{"compound": "Nb6IrSn", "space_group": "Pm-3", "method": "r²SCAN", "occupation n_5p per Sn atom": 2.8, "mean energy of the filled tin 5p states measured from the Fermi level [eV]": -3.73}
{"compound": "FrEuPS4", "space_group": "P2_1/m, no. 11", "method": "r²SCAN+rVV10", "occupation n_5d per Eu atom": 1.3, "occupation n_4f per Eu atom": 6.9, "occupied Eu 4f band center relative to the valence band maximum [eV]": -0.11, "occupation n_3p per P atom": 2.8, "occupation n_3p per S atom": 4.6, "occupied S 3p band center relative to the valence band maximum [eV]": -4.30}
{"compound": "C9H7N7", "space_group": "Pc, no. 7", "method": "r²SCAN+rVV10", "occupation n_2p per C atom": 2.7, "occupied C 2p band center relative to the valence band maximum [eV]": -4.84, "occupation n_1s per H atom": 0.7, "occupied H 1s band center relative to the valence band maximum [eV]": -6.27, "occupation n_2p per N atom": 3.4, "occupied N 2p band center relative to the valence band maximum [eV]": -4.45}
{"compound": "Ti10PtSb5", "space_group": "I422", "method": "r²SCAN", "occupation n_3d per Ti atom": 3.0, "mean energy of the filled titanium 3d states measured from the Fermi level [eV]": -1.50, "occupation n_5d per Pt atom": 8.9, "mean energy of the filled platinum 5d states measured from the Fermi level [eV]": -4.09, "occupation n_5s per Sb atom": 1.5, "mean energy of the filled antimony 5s states measured from the Fermi level [eV]": -10.57}
{"compound": "BaIrGa", "space_group": "P63/mmc", "method": "r²SCAN", "occupation n_5p per Ba atom": 5.9, "mean energy of the filled barium 5p states measured from the Fermi level [eV]": -13.62, "occupation n_5d per Ir atom": 8.4, "mean energy of the filled iridium 5d states measured from the Fermi level [eV]": -2.21, "occupation n_4s per Ga atom": 1.4, "mean energy of the filled gallium 4s states measured from the Fermi level [eV]": -6.67}
{"compound": "CoMnAlO4 (cobalt manganese aluminum oxide)", "space_group": "P4_122, no. 91", "method": "r²SCAN+U", "occupation n_2p per O atom": 5.2, "occupied O 2p band center relative to the valence band maximum [eV]": -4.50}
{"compound": "C4H12AgNS5", "space_group": "Cc, no. 9", "method": "r²SCAN+rVV10", "occupation n_4d per Ag atom": 9.8, "occupied Ag 4d band center relative to the valence band maximum [eV]": -3.37, "occupation n_2p per C atom": 3.0, "occupied C 2p band center relative to the valence band maximum [eV]": -6.93, "occupation n_2p per N atom": 2.3, "occupied N 2p band center relative to the valence band maximum [eV]": -7.94}
{"compound": "K4Cu3MgF12 (potassium copper magnesium fluoride)", "space_group": "Cmmm, no. 65", "method": "r²SCAN+U", "occupation n_3p per K atom": 6.0, "occupied K 3p band center relative to the valence band maximum [eV]": -11.06, "occupation n_3d per Cu atom": 9.1, "occupied Cu 3d band center relative to the valence band maximum [eV]": -3.54, "occupation n_2p per F atom": 5.8, "occupied F 2p band center relative to the valence band maximum [eV]": -3.08}
{"compound": "Rb3BrCl6", "space_group": "Pbam, no. 55", "method": "r²SCAN+rVV10", "occupation n_4p per Rb atom": 6.0, "occupied Rb 4p band center relative to the valence band maximum [eV]": -8.95, "occupation n_4p per Br atom": 4.3, "occupation n_3p per Cl atom": 5.5, "occupied Cl 3p band center relative to the valence band maximum [eV]": -1.43}
{"compound": "K2BeSi4O10", "space_group": "P2_1/c, no. 14", "method": "r²SCAN", "occupation n_3p per K atom": 6.0, "occupied K 3p band center relative to the valence band maximum [eV]": -11.15, "occupation n_3p per Si atom": 0.9, "occupied Si 3p band center relative to the valence band maximum [eV]": -4.58, "occupation n_2p per O atom": 5.2, "occupied O 2p band center relative to the valence band maximum [eV]": -2.67}
{"compound": "Cs2CuZnCl6 (cesium copper zinc chloride)", "space_group": "I4/mmm, no. 139", "method": "r²SCAN+U+rVV10", "occupation n_3p per Cl atom": 5.7, "occupied Cl 3p band center relative to the valence band maximum [eV]": -1.58}
{"compound": "AgMnScBr6 (silver manganese scandium bromide)", "space_group": "P-31c, no. 163", "method": "r²SCAN+U+rVV10", "occupation n_4d per Ag atom": 9.9, "occupied Ag 4d band center relative to the valence band maximum [eV]": -2.12, "occupation n_3d per Mn atom": 5.2, "occupied Mn 3d band center relative to the valence band maximum [eV]": -3.42, "occupation n_3d per Sc atom": 1.5, "occupation n_4p per Br atom": 5.5}
{"compound": "Ta-W compound TaW3", "space_group": "Immm, no. 71", "method": "r²SCAN", "occupation n_5d per Ta atom": 4.0, "mean energy of the filled tantalum 5d states measured from the Fermi level [eV]": -2.53, "occupation n_5d per W atom": 4.9, "mean energy of the filled tungsten 5d states measured from the Fermi level [eV]": -2.65}
{"compound": "strontium zinc tungstate", "space_group": "I4/m, no. 87", "method": "r²SCAN", "occupation n_3d per Zn atom": 9.9, "occupied Zn 3d band center relative to the valence band maximum [eV]": -4.03, "occupation n_5d per W atom": 3.1, "occupied W 5d band center relative to the valence band maximum [eV]": -4.35, "occupation n_2p per O atom": 5.1, "occupied O 2p band center relative to the valence band maximum [eV]": -2.27}
{"compound": "C7H3NO6U", "space_group": "P2_12_12_1, no. 19", "method": "r²SCAN+rVV10", "occupation n_2p per O atom": 4.5, "occupied O 2p band center relative to the valence band maximum [eV]": -2.43, "occupation n_2p per N atom": 3.5, "occupied N 2p band center relative to the valence band maximum [eV]": -3.63, "occupation n_1s per H atom": 0.7, "occupied H 1s band center relative to the valence band maximum [eV]": -5.17}
{"compound": "K3Sc(BO3)2", "space_group": "P-3m1", "method": "r²SCAN", "occupation n_3p per K atom": 5.9, "occupied K 3p band center relative to the valence band maximum [eV]": -12.48, "occupation n_3d per Sc atom": 1.2, "occupied Sc 3d band center relative to the valence band maximum [eV]": -3.36, "occupation n_2p per B atom": 1.1, "occupied B 2p band center relative to the valence band maximum [eV]": -4.40}
{"compound": "Sr3BiAs (strontium bismuth arsenide)", "space_group": "Pmmn, no. 59", "method": "r²SCAN+rVV10", "occupation n_4p per As atom": 5.0, "occupied As 4p band center relative to the valence band maximum [eV]": -1.35}
{"compound": "C9H10N2O4", "space_group": "P-1, no. 2", "method": "r²SCAN+rVV10", "occupation n_2p per N atom": 2.8, "occupied N 2p band center relative to the valence band maximum [eV]": -6.49}
{"compound": "La-Pt-Au-In compound LaPtAuIn", "space_group": "F-43m, no. 216", "method": "r²SCAN", "occupation n_5d per La atom": 2.3, "mean energy of the filled lanthanum 5d states measured from the Fermi level [eV]": -3.10, "occupation n_4f per La atom": 0.2, "mean energy of the filled lanthanum 4f states measured from the Fermi level [eV]": -2.41, "occupation n_5d per Pt atom": 9.0, "mean energy of the filled platinum 5d states measured from the Fermi level [eV]": -2.75}
{"compound": "HgZr(AsO4)2", "space_group": "C2/m, no. 12", "method": "r²SCAN", "occupation n_5d per Hg atom": 9.7, "occupied Hg 5d band center relative to the valence band maximum [eV]": -4.81, "occupation n_4d per Zr atom": 1.7, "occupied Zr 4d band center relative to the valence band maximum [eV]": -3.52, "occupation n_4s per As atom": 0.5, "occupied As 4s band center relative to the valence band maximum [eV]": -8.57}
{"compound": "KFe(CO)3(CN)3", "space_group": "R-3, no. 148", "method": "r²SCAN+rVV10", "occupation n_2p per O atom": 4.4, "occupied O 2p band center relative to the valence band maximum [eV]": -5.77, "occupation n_2p per N atom": 3.6, "occupied N 2p band center relative to the valence band maximum [eV]": -1.35}
{"compound": "La-Cu-Au-Al compound La5Cu2Au3Al15", "space_group": "I4mm, no. 107", "method": "r²SCAN", "occupation n_5d per Au atom": 9.5, "mean energy of the filled gold 5d states measured from the Fermi level [eV]": -5.73, "occupation n_3p per Al atom": 2.2, "mean energy of the filled aluminum 3p states measured from the Fermi level [eV]": -3.01}
{"compound": "Mg-Zn-Sn compound Mg6ZnSn", "space_group": "P4/mmm, no. 123", "method": "r²SCAN", "occupation n_3d per Zn atom": 10, "mean energy of the filled zinc 3d states measured from the Fermi level [eV]": -7.37, "occupation n_5s per Sn atom": 1.8, "mean energy of the filled tin 5s states measured from the Fermi level [eV]": -7.51, "occupation n_5p per Sn atom": 4.2, "mean energy of the filled tin 5p states measured from the Fermi level [eV]": -2.77}
{"compound": "YbCu2Mo3O12", "space_group": "P21/m", "method": "r²SCAN+U", "occupation n_4d per Mo atom": 3.4, "mean energy of the filled molybdenum 4d states measured from the Fermi level [eV]": -5.98, "occupation n_2p per O atom": 4.8, "mean energy of the filled oxygen 2p states measured from the Fermi level [eV]": -4.48}